DFT results

crystal & symmetry & case & method & remark & result \\
\hline
beta-PbO2 & P42/mnm & at 300 K & r2SCAN meta-GGA & - & lattice thermal conductivity (a) 12 W/(m K); lattice thermal conductivity (b) 12 W/(m K); lattice thermal conductivity (c) 15 W/(m K) \\
TiPO4F & C2/c & at 300 K & r2SCAN meta-GGA & - & lattice thermal conductivity (a) 10 W/(m K); lattice thermal conductivity (b) 3.6 W/(m K); lattice thermal conductivity (c) 8.6 W/(m K) \\
phi-Al10Mn3 & - & at 300 K & r2SCAN meta-GGA & metallic, and in good metals electrons carry most of the heat; the lattice part leaves out scattering by electrons, so may be too high & lattice thermal conductivity 6.0 W/(m K); isotopically pure lattice thermal conductivity 6.0 W/(m K); lattice thermal conductivity in 100 nm grains 4.4 W/(m K); lattice thermal diffusivity 2.4 mm²/s; isochoric heat capacity 2.47 MJ/(m³ K); heat capacity weighted anharmonic linewidth percent of frequency 0.83 \\
NdS2 & P21/c & at 600 K & r2SCAN meta-GGA & - & lattice thermal conductivity 1.6 W/(m K); isotopically pure lattice thermal conductivity 1.6 W/(m K); lattice thermal conductivity in 100 nm grains 1.3 W/(m K); lattice thermal diffusivity 0.87 mm²/s; isochoric heat capacity 1.83 MJ/(m³ K); heat capacity weighted anharmonic linewidth percent of frequency 4.1 \\
PtNiO4 & Cmmm & at 600 K & r²SCAN+U & - & lattice thermal conductivity 15 W/(m K); isotopically pure lattice thermal conductivity 15 W/(m K); lattice thermal conductivity in 100 nm grains 11 W/(m K); lattice thermal diffusivity 4.2 mm²/s; isochoric heat capacity 3.63 MJ/(m³ K); heat capacity weighted anharmonic linewidth percent of frequency 1.8 \\
RuY3O6 & R-3 & at 300 K & r2SCAN meta-GGA & - & lattice thermal conductivity 7.6 W/(m K); isotopically pure lattice thermal conductivity 7.7 W/(m K); lattice thermal conductivity in 100 nm grains 4.5 W/(m K); lattice thermal diffusivity 3.0 mm²/s; isochoric heat capacity 2.53 MJ/(m³ K); heat capacity weighted anharmonic linewidth percent of frequency 1.7 \\
ErBi2O4I & P4/mmm & at 300 K & r2SCAN meta-GGA & - & lattice thermal conductivity (a) 7.2 W/(m K); lattice thermal conductivity (b) 7.2 W/(m K); lattice thermal conductivity (c) 1.3 W/(m K) \\
Sn2RuNiTa2 & I-42d & at 300 K & r2SCAN meta-GGA & - & lattice thermal conductivity (a) 13 W/(m K); lattice thermal conductivity (b) 13 W/(m K); lattice thermal conductivity (c) 12 W/(m K) \\
MgSiP2 & Pna21 & at 300 K & r2SCAN meta-GGA & - & lattice thermal conductivity (a) 21 W/(m K); lattice thermal conductivity (b) 23 W/(m K); lattice thermal conductivity (c) 21 W/(m K) \\
NaBaP3O9 & P212121 & at 600 K & r2SCAN meta-GGA & - & lattice thermal conductivity 0.74 W/(m K); isotopically pure lattice thermal conductivity 0.75 W/(m K); lattice thermal conductivity in 100 nm grains 0.71 W/(m K); lattice thermal diffusivity 0.29 mm²/s; isochoric heat capacity 2.53 MJ/(m³ K) \\
BaVO2(AsO4) & P21/c & at 300 K & r2SCAN meta-GGA & - & lattice thermal conductivity 1.7 W/(m K); isotopically pure lattice thermal conductivity 1.7 W/(m K); lattice thermal conductivity in 100 nm grains 1.4 W/(m K); lattice thermal diffusivity 0.79 mm²/s; isochoric heat capacity 2.10 MJ/(m³ K); heat capacity weighted anharmonic linewidth percent of frequency 2.9 \\
GaMg2SbN4 & Pmn21 & at 600 K & r2SCAN meta-GGA & - & lattice thermal conductivity 27 W/(m K); isotopically pure lattice thermal conductivity 27 W/(m K); lattice thermal conductivity in 100 nm grains 13 W/(m K); lattice thermal diffusivity 9.2 mm²/s; isochoric heat capacity 2.93 MJ/(m³ K); heat capacity weighted anharmonic linewidth percent of frequency 1.0 \\
BaZrB2O6 & R-3c & at 300 K & r2SCAN meta-GGA & - & lattice thermal conductivity 1.9 W/(m K); isotopically pure lattice thermal conductivity 2.0 W/(m K); lattice thermal conductivity in 100 nm grains 1.7 W/(m K); lattice thermal diffusivity 0.93 mm²/s; isochoric heat capacity 2.07 MJ/(m³ K); heat capacity weighted anharmonic linewidth percent of frequency 3.9 \\
CuU3O10 & P-1 & at 600 K & r2SCAN meta-GGA & - & lattice thermal conductivity (a) 2.2 W/(m K); lattice thermal conductivity (b) 2.0 W/(m K); lattice thermal conductivity (c) 2.4 W/(m K) \\
ZnGaON & Pmc21 & at 300 K & r2SCAN meta-GGA & - & lattice thermal conductivity 38 W/(m K); isotopically pure lattice thermal conductivity 39 W/(m K); lattice thermal conductivity in 100 nm grains 15 W/(m K); lattice thermal diffusivity 14 mm²/s; isochoric heat capacity 2.69 MJ/(m³ K); heat capacity weighted anharmonic linewidth percent of frequency 1.1 \\
IrSnCuS4 & Imma & at 600 K & r2SCAN meta-GGA & - & lattice thermal conductivity (a) 3.0 W/(m K); lattice thermal conductivity (b) 3.7 W/(m K); lattice thermal conductivity (c) 3.2 W/(m K) \\